Simulation summary

BaRu2O8 (C2/m)
functional: r2SCAN+U
total spin moment: 0.00 μB per formula unit

PrSnGe (Cmcm)
functional: r2SCAN+rVV10
remark: 4f moments left out
total spin moment: 0.00 μB per formula unit

NiSiP2 (I-42d)
functional: r2SCAN
net magnetic moment: 0.00 μB per formula unit

Lu3Pt3AlSi2 (P-62m)
functional: PBE
total spin moment per formula unit: 0.00 μB

ZnCo3Ge2 (P6/mmm)
functional: r2SCAN+rVV10
remark: other calculations of this phase find no net moment
total magnetic moment: 2.18 μB/formula unit

V4GaGe (P4/mmm)
functional: r2SCAN
net moment m per formula unit: 0.00 μB

Gd4ScRu24 (I-43m)
functional: PBE+U
remark: another spin order may be lower
magnetic moment: 28.27 μB/formula unit

Cr7Pb (I4/mmm)
functional: PBEsol
remark: doubtful; another spin order may be lower
total moment μ_tot: 1.91 μB per formula unit

LiTbMgCd4 (I-4m2)
functional: r2SCAN
remark: 4f moments left out
total magnetic moment: 0.00 μB per formula unit

B20 CoSi (P2_13)
functional: vdW-DF-cx
net magnetic moment: 0.00 μB per formula unit

Zr3TiO8 (I-42m)
functional: r2SCAN
net magnetic moment: 0.00 μB/formula unit

LiNi4Sn5 (P-6m2)
functional: r2SCAN
magnetic moment: 0.00 μB per formula unit

Na3Fe3PdO8 (R-3m)
functional: PBEsol
remark: not the ground state; doubtful: the cells may be in different spin or electronic states, so their differences needn't come from the stated change
magnetic moment: 14.02 μB per formula unit

K2NaBP2 (P4/mbm)
functional: r2SCAN+rVV10
net moment m per formula unit: 0.00 μB

LiNiH3 (Cmcm)
functional: r2SCAN
total spin moment: 0.00 μB/formula unit

anti-Ruddlesden-Popper Ca4Sb2O (I4/mmm)
functional: r2SCAN
net moment m per formula unit: 0.00 μB

La3Co7Pd2 (R-3m)
functional: r2SCAN
total spin moment: 8.49 μB per formula unit

Co2AgCu (Cm)
functional: PBEsol
remark: another spin order may be lower
net magnetic moment: 3.21 μB per formula unit

ReTc3 (P-6m2)
functional: r2SCAN
total spin moment: 0.00 μB per formula unit

HfVS2Se2 (P2/m)
functional: MS0
remark: another spin order may be lower
net moment: 1.12 μB/formula unit

ZrV2S3Se3 (P3m1)
functional: r2SCAN+SOC
remark: another spin order may be lower
total moment μ_tot: 2.08 μB per formula unit

Mn39Fe15GeB (P1)
functional: r2SCAN
magnetic moment per formula unit: 0.00 μB

NiZnCr3O8 (Cmc2_1)
functional: PBE+U
remark: another spin order may be lower
net moment: 4.00 μB/formula unit

BaCr2As2O8 (P1)
functional: PBE+U
remark: another spin order may be lower
magnetic moment per formula unit: 8.00 μB